DFT results

| crystal | space group | method | remark | result |
|---|---|---|---|---|
| GaPSZn | R3m | DFT (r2SCAN) | - | maximum phonon wavenumber 406 1/cm; ω$_{LO}$,max at Γ 403 1/cm; ⟨ω$_{ph}$⟩ 231 1/cm; Debye characteristic temperature from the first moment of the phonon spectrum 443 K; width of the widest forbidden frequency range between phonon bands 13 1/cm; zero-point energy 43.0 meV per atom |
| AgLiSe$_3$Zr | P2$_1$/m | DFT (r2SCAN) | - | energy above the convex hull 49 meV per atom; E$_{coh}$ per atom 4.10 eV atom⁻¹; density 5.32 g/cc |
| Pt(PO4)(OH) | P-1 | hybrid DFT (HSE06) | - | calculated minimum direct band gap 3.28 eV; calculated band gap with SOC 3.32 eV; calculated minimum direct band gap with spin-orbit coupling 3.32 eV |
| AlAu$_2$Sr$_2$ | C2/m | DFT (r2SCAN) | - | density of states at the Fermi level with spin-orbit coupling 0.62 per eV per atom |
| Cs$_4$HfO$_4$ | P2$_1$/c | DFT (r2SCAN) | - | B$_0$ 27 GPa |
| (C$_2$H$_{10}$N$_2$)Br$_2$ | C2/m | r2SCAN+rVV10 | - | ⟨V$_{Bader}$⟩(C) 8.1 Å3; ⟨V$_{Bader}$⟩(H) 4.1 Å3; ⟨V$_{Bader}$⟩(N) 12.4 Å3; ⟨V$_{Bader}$⟩(Br) 42.4 Å3 |
| CoPt(101)/Na$_2$Te(111) | - | r2SCAN+rVV10 with HSE06 band edges | this method failed a lab check: a barrier's change between two metals on one substrate | electron injection barrier 0.335 eV; hole injection barrier 2.38 eV |
| GeScSi | Cmcm | DFT (r2SCAN) | - | formation enthalpy -0.55 eV atom⁻¹ |